HSE06 with spin–orbit coupling gives CB electrons in monoclinic SnCdCu$_{2}$Te$_{3}$S (Cm, No. 8) a highest power factor over relaxation time (300 K) of 3.1 ×10¹⁰ W/(m K² s), a highest power factor over relaxation time (600 K) of 8.7 ×10¹⁰ W/(m K² s) and a highest power factor over relaxation time (900 K) of 17 ×10¹⁰ W/(m K² s).

HSE06 with spin–orbit coupling gives electrons in NbP (I41md) a highest power factor over relaxation time (300 K) of 22 ×10¹⁰ W/(m K² s), a highest power factor over relaxation time (600 K) of 61 ×10¹⁰ W/(m K² s) and a highest power factor over relaxation time (900 K) of 85 ×10¹⁰ W/(m K² s).

HSE06 with spin–orbit coupling predicts that p-type conduction in monoclinic AuAgBaGeSe$_{4}$ (C2, No. 5) has a highest power factor over relaxation time (300 K) of 2.7 ×10¹⁰ W/(m K² s), a highest power factor over relaxation time (600 K) of 7.4 ×10¹⁰ W/(m K² s) and a highest power factor over relaxation time (900 K) of 13 ×10¹⁰ W/(m K² s).

r²SCAN with spin–orbit coupling gives electrons in Ti2Sn3O10 (Cmm2) a highest power factor over relaxation time (300 K) of 3.0 ×10¹⁰ W/(m K² s), a highest power factor over relaxation time (600 K) of 5.8 ×10¹⁰ W/(m K² s) and a highest power factor over relaxation time (900 K) of 8.1 ×10¹⁰ W/(m K² s).

r²SCAN with spin–orbit coupling predicts that p-type conduction in orthorhombic Cd$_{2}$MgSe$_{3}$ (Imm2, No. 44) has a highest power factor over relaxation time (300 K) of 8.5 ×10¹⁰ W/(m K² s), a highest power factor over relaxation time (600 K) of 27 ×10¹⁰ W/(m K² s) and a highest power factor over relaxation time (900 K) of 50 ×10¹⁰ W/(m K² s).

HSE06 with spin–orbit coupling gives CB electrons in monoclinic Ag$_{2}$TeSe$_{2}$S (Cc, No. 9) a highest power factor over relaxation time (300 K) of 10 ×10¹⁰ W/(m K² s), a highest power factor over relaxation time (600 K) of 26 ×10¹⁰ W/(m K² s) and a highest power factor over relaxation time (900 K) of 35 ×10¹⁰ W/(m K² s).

r²SCAN with spin–orbit coupling gives CB electrons in monoclinic AuAgTe$_{4}$ (P2/c, No. 13) (remark: The undoped crystal's own electrons and holes change the coefficient by 10 μV/K or more up to 10¹⁹ per cm³ at 300 K, up to 10²⁰ at 600 K and up to 10²⁰ at 900 K, and the second set's often at heavier doping and lower temperature too. Those values, of which some even have their sign reversed, hang on the overlap, and on giving electrons and holes the same relaxation time. r2SCAN can close a real gap. HSE06 gives these bands a gap of 0.05 eV) a highest power factor over relaxation time (300 K) of 11 ×10¹⁰ W/(m K² s), a highest power factor over relaxation time (600 K) of 33 ×10¹⁰ W/(m K² s) and a highest power factor over relaxation time (900 K) of 49 ×10¹⁰ W/(m K² s).

HSE06 with spin–orbit coupling gives p-type conduction in monoclinic IrSiS (P2$_{1}$/c, No. 14) a highest power factor over relaxation time (300 K) of 19 ×10¹⁰ W/(m K² s), a highest power factor over relaxation time (600 K) of 51 ×10¹⁰ W/(m K² s) and a highest power factor over relaxation time (900 K) of 77 ×10¹⁰ W/(m K² s).

r²SCAN with spin–orbit coupling predicts that CB electrons in hexagonal TbCsS$_{2}$ (P6$_{3}$/mmc, No. 194) has a highest power factor over relaxation time (300 K) of 11 ×10¹⁰ W/(m K² s), a highest power factor over relaxation time (600 K) of 30 ×10¹⁰ W/(m K² s) and a highest power factor over relaxation time (900 K) of 51 ×10¹⁰ W/(m K² s).

HSE06 with spin–orbit coupling gives CB electrons in tetragonal B$_{2}$AsP (I$\bar{4}$2d, No. 122) a highest power factor over relaxation time (300 K) of 17 ×10¹⁰ W/(m K² s), a highest power factor over relaxation time (600 K) of 45 ×10¹⁰ W/(m K² s) and a highest power factor over relaxation time (900 K) of 83 ×10¹⁰ W/(m K² s).

r²SCAN with spin–orbit coupling predicts that CB electrons in monoclinic Li$_{2}$AlO$_{4}$B (P2$_{1}$/c, No. 14) has a highest power factor over relaxation time (300 K) of 3.2 ×10¹⁰ W/(m K² s), a highest power factor over relaxation time (600 K) of 8.8 ×10¹⁰ W/(m K² s) and a highest power factor over relaxation time (900 K) of 16 ×10¹⁰ W/(m K² s).

HSE06 with spin–orbit coupling gives p-type conduction in monoclinic InBr$_{3}$ (C2/m, No. 12) a highest power factor over relaxation time (300 K) of 22 ×10¹⁰ W/(m K² s), a highest power factor over relaxation time (600 K) of 29 ×10¹⁰ W/(m K² s) and a highest power factor over relaxation time (900 K) of 30 ×10¹⁰ W/(m K² s).

HSE06 with spin–orbit coupling predicts that p-type conduction in tetragonal Y$_{2}$VO$_{8}$As (I$\bar{4}$m2, No. 119) has a highest power factor over relaxation time (300 K) of 14 ×10¹⁰ W/(m K² s), a highest power factor over relaxation time (600 K) of 40 ×10¹⁰ W/(m K² s) and a highest power factor over relaxation time (900 K) of 53 ×10¹⁰ W/(m K² s).

HSE06 with spin–orbit coupling gives p-type conduction in monoclinic InAsSe$_{3}$ (C2/m, No. 12) a highest power factor over relaxation time (300 K) of 18 ×10¹⁰ W/(m K² s), a highest power factor over relaxation time (600 K) of 27 ×10¹⁰ W/(m K² s) and a highest power factor over relaxation time (900 K) of 35 ×10¹⁰ W/(m K² s).

r²SCAN with spin–orbit coupling predicts that p-type conduction in cubic SrGeF$_{6}$ (Fm$\bar{3}$m, No. 225) (remark: The holes are so heavy that they may hop rather than move in bands, which the calculation assumes) has a highest power factor over relaxation time (300 K) of 19 ×10¹⁰ W/(m K² s), a highest power factor over relaxation time (600 K) of 19 ×10¹⁰ W/(m K² s) and a highest power factor over relaxation time (900 K) of 17 ×10¹⁰ W/(m K² s).

HSE06 with spin–orbit coupling predicts that electrons in HgInPSe (R3m) has a highest power factor over relaxation time (300 K) of 0.87 ×10¹⁰ W/(m K² s), a highest power factor over relaxation time (600 K) of 2.4 ×10¹⁰ W/(m K² s) and a highest power factor over relaxation time (900 K) of 4.5 ×10¹⁰ W/(m K² s).

r²SCAN with spin–orbit coupling gives p-type conduction in tetragonal HfSrO$_{3}$ (P4/mbm, No. 127) a highest power factor over relaxation time (300 K) of 20 ×10¹⁰ W/(m K² s), a highest power factor over relaxation time (600 K) of 51 ×10¹⁰ W/(m K² s) and a highest power factor over relaxation time (900 K) of 70 ×10¹⁰ W/(m K² s).

HSE06 with spin–orbit coupling predicts that p-type conduction in tetragonal TlSe has a highest power factor over relaxation time (300 K) of 2.9 ×10¹⁰ W/(m K² s), a highest power factor over relaxation time (600 K) of 7.7 ×10¹⁰ W/(m K² s) and a highest power factor over relaxation time (900 K) of 13 ×10¹⁰ W/(m K² s).

HSE06 with spin–orbit coupling predicts that CB electrons in triclinic TeS (P1, No. 1) has a highest power factor over relaxation time (300 K) of 5.5 ×10¹⁰ W/(m K² s), a highest power factor over relaxation time (600 K) of 20 ×10¹⁰ W/(m K² s) and a highest power factor over relaxation time (900 K) of 38 ×10¹⁰ W/(m K² s).

r²SCAN with spin–orbit coupling predicts that electrons in GaAl3N4 (Pmn21) has a highest power factor over relaxation time (300 K) of 2.2 ×10¹⁰ W/(m K² s), a highest power factor over relaxation time (600 K) of 6.2 ×10¹⁰ W/(m K² s) and a highest power factor over relaxation time (900 K) of 11 ×10¹⁰ W/(m K² s).

r²SCAN with spin–orbit coupling gives holes in AgCuS (Pnma) (remark: The undoped crystal's own electrons and holes change the coefficient by 10 μV/K or more up to 10¹⁸ per cm³ at 600 K and up to 10¹⁹ at 900 K, and the second set's often at heavier doping and lower temperature too. Those values, of which some even have their sign reversed, hang on the gap, and on giving electrons and holes the same relaxation time. r2SCAN usually makes a gap too narrow) a highest power factor over relaxation time (300 K) of 11 ×10¹⁰ W/(m K² s), a highest power factor over relaxation time (600 K) of 35 ×10¹⁰ W/(m K² s) and a highest power factor over relaxation time (900 K) of 62 ×10¹⁰ W/(m K² s).

HSE06 with spin–orbit coupling predicts that CB electrons in tetragonal AlIn$_{2}$Sb$_{3}$ (I$\bar{4}$m2, No. 119) has a highest power factor over relaxation time (with a coefficient of at least 100 microvolt per K, 300 K) of 0.85 ×10¹⁰ W/(m K² s).

r²SCAN with spin–orbit coupling predicts that p-type conduction in trigonal Cd$_{2}$SrSb$_{2}$ (P$\bar{3}$m1, No. 164) (remark: The undoped crystal's own electrons and holes change the coefficient by 10 μV/K or more up to 10¹⁸ per cm³ at 300 K, up to 10¹⁹ at 600 K and up to 10¹⁹ at 900 K, and the second set's often at heavier doping and lower temperature too. Those values, of which some even have their sign reversed, hang on the gap, and on giving electrons and holes the same relaxation time. r2SCAN usually makes a gap too narrow. HSE06 gives these bands a gap of 0.40 eV) has a highest power factor over relaxation time (300 K) of 4.6 ×10¹⁰ W/(m K² s), a highest power factor over relaxation time (600 K) of 13 ×10¹⁰ W/(m K² s) and a highest power factor over relaxation time (900 K) of 23 ×10¹⁰ W/(m K² s).

HSE06 with spin–orbit coupling predicts that p-type conduction in double perovskite TaAlSr$_{2}$O$_{6}$ (Fm$\bar{3}$m, No. 225) has a highest power factor over relaxation time (300 K) of 32 ×10¹⁰ W/(m K² s), a highest power factor over relaxation time (600 K) of 68 ×10¹⁰ W/(m K² s) and a highest power factor over relaxation time (900 K) of 91 ×10¹⁰ W/(m K² s).

r²SCAN with spin–orbit coupling predicts that p-type conduction in MgNa$_{2}$Si$_{5}$O$_{12}$ pyroxene (remark: The holes are so heavy that they may hop rather than move in bands, which the calculation assumes) has a highest power factor over relaxation time (300 K) of 5.3 ×10¹⁰ W/(m K² s), a highest power factor over relaxation time (600 K) of 6.7 ×10¹⁰ W/(m K² s) and a highest power factor over relaxation time (900 K) of 7.0 ×10¹⁰ W/(m K² s).

HSE06 with spin–orbit coupling gives holes in Hg4BeSe5 (I-4) a highest power factor over relaxation time (300 K) of 6.2 ×10¹⁰ W/(m K² s), a highest power factor over relaxation time (600 K) of 22 ×10¹⁰ W/(m K² s) and a highest power factor over relaxation time (900 K) of 39 ×10¹⁰ W/(m K² s).

HSE06 with spin–orbit coupling gives CB electrons in tetragonal BiOI (P4/nmm, No. 129) a highest power factor over relaxation time (with a coefficient of at least 100 microvolt per K, 900 K) of 17 ×10¹⁰ W/(m K² s).

r²SCAN with spin–orbit coupling gives CB electrons in orthorhombic Al$_{2}$SrS$_{4}$ (Fddd, No. 70) a highest power factor over relaxation time (with a coefficient of at least 100 microvolt per K, 300 K) of 6.6 ×10¹⁰ W/(m K² s).

HSE06 with spin–orbit coupling predicts that CB electrons in orthorhombic GaNaK$_{2}$As$_{2}$ (Ibam, No. 72) has a highest power factor over relaxation time (with a coefficient of at least 100 microvolt per K, 300 K) of 1.6 ×10¹⁰ W/(m K² s).

r²SCAN with spin–orbit coupling predicts that CB electrons in tetragonal Ga$_{2}$GeS (I$\bar{4}$2d, No. 122) has a highest power factor over relaxation time (300 K) of 10 ×10¹⁰ W/(m K² s), a highest power factor over relaxation time (600 K) of 37 ×10¹⁰ W/(m K² s) and a highest power factor over relaxation time (900 K) of 73 ×10¹⁰ W/(m K² s).

r²SCAN with spin–orbit coupling gives electrons in stannite Cu2ZnGeSe4 (I-42m) (remark: The undoped crystal's own electrons and holes change the coefficient by 10 μV/K or more up to 10¹⁸ per cm³ at 300 K, up to 10¹⁹ at 600 K and up to 10²⁰ at 900 K, and the second set's often at heavier doping and lower temperature too. Those values hang on the gap, and on giving electrons and holes the same relaxation time. r2SCAN usually makes a gap too narrow. HSE06 gives these bands a gap of 0.73 eV) a highest power factor over relaxation time (300 K) of 4.0 ×10¹⁰ W/(m K² s), a highest power factor over relaxation time (600 K) of 13 ×10¹⁰ W/(m K² s) and a highest power factor over relaxation time (900 K) of 23 ×10¹⁰ W/(m K² s).

HSE06 with spin–orbit coupling gives electrons in YSc3(BO3)4 (P-1) a highest power factor over relaxation time (300 K) of 11 ×10¹⁰ W/(m K² s), a highest power factor over relaxation time (600 K) of 25 ×10¹⁰ W/(m K² s) and a highest power factor over relaxation time (900 K) of 31 ×10¹⁰ W/(m K² s).